formula & space group & case & method & remark & result \\
\hline
rhombohedral Ga6O & R-3m, No. 166 & - & HSE06 & - & volume 21 Å³/atom \\
orthorhombic La2NiLiSn4 & Amm2, No. 38 & - & PBEsol & - & density of states within about 0.2 eV of the Fermi level 0.360 states/eV per atom \\
MgFe2O4 & Imma & - & LDA & in the model cell's axes, which needn't be the real crystal's & elastic constant C11 240 GPa; elastic constant C12 115 GPa; elastic constant C13 117 GPa; elastic constant C33 272 GPa; elastic constant C44 91.4 GPa; elastic constant C66 51.2 GPa \\
monoclinic TiSn9O20 & C2/m, No. 12 & valence-band holes & HSE06 with spin–orbit coupling & - & Seebeck coefficient at 900 K (doping 1e+18 per cm³) 687 μV/K; Seebeck coefficient at 900 K (doping 1e+19 per cm³) 488 μV/K; Seebeck coefficient at 900 K (doping 1e+20 per cm³) 292 μV/K; Seebeck coefficient at 900 K (doping 1e+21 per cm³) 110 μV/K \\